DFT results

Li4MnWO6 in C2 was studied in r²SCAN+U, where its unit cell volume equals 226.1 Å³ and its number of formula units Z equals 2. Ni8Pd3As4 in Fm-3m was studied in r2SCAN, where its cell volume V (120 atoms) equals 1483 Å³. Al3NPAs in Imm2 was studied in r²SCAN-L, where its volume of the unit cell (Z = 2) equals 204.1 Å³. ThOSe (thorium oxide selenide) in P4/nmm was studied in MS2, where its cell volume V equals 112.9 Å³ and its number of atoms in the cell equals 6. Li2TaVO6 in R-3 was studied in PET-OMAD-S (machine-learned potential), where its unit cell volume (hexagonal axes, 30 atoms) equals 294.3 Å³ and its volume per atom equals 9.809 Å³. Within r2SCAN, CuInOTe in P4/nmm is found to have a unit cell volume of 146.9 Å³ and a number of formula units Z of 2. Within r2SCAN, RbSn in P-43m is found to have a unit cell volume (8 atoms) of 374.3 Å³. Within r²SCAN+rVV10, PbZnSeTe in P3m1 is found to have a unit cell volume (4 atoms) of 132.8 Å³ and a volume per atom of 33.19 Å³. MoCrO6 in Amm2 was studied in PET-OMAD-S (machine-learned potential), where its conventional cell volume equals 220.0 Å³ and its number of atoms in the cell equals 16. Within r2SCAN, PtCu2Al3 in Cmmm is found to have a unit cell volume of 161.6 Å³ and a number of formula units Z of 2. Within r²SCAN+rVV10, LiMnP in P4/nmm is found to have a volume of the unit cell of 191.3 Å³ and a number of atoms in the cell of 12. SnSi3O8 in C2 was studied in HSE06, where its volume of the unit cell equals 397.8 Å³ and its number of atoms in the cell equals 24. Within GFN1-xTB (tight binding), rutile ruthenium oxide is found to have a conventional cell volume of 63.33 Å³ and a number of formula units Z of 2. Within r2SCAN, Sc2Rh4GaGe in P4/mmm is found to have a cell volume V (8 atoms) of 118.5 Å³ and a volume per atom of 14.81 Å³. Within PET-OMAD-S (machine-learned potential), La3Sn in Pm-3m is found to have a volume of the conventional unit cell (Z = 1) of 120.7 Å³. Within PBEsol, RbNaBeF4 in P6_3 is found to have a volume of the unit cell (Z = 2) of 230.2 Å³.